crystal, space group, method, theoretical direct band gap [eV], theoretical energy gap including spin-orbit interaction [eV]
MgS, F-43m, HSE, 4.53, 4.50
TlSbO3, P-31c, r2SCAN+rVV10, 2.75, 2.66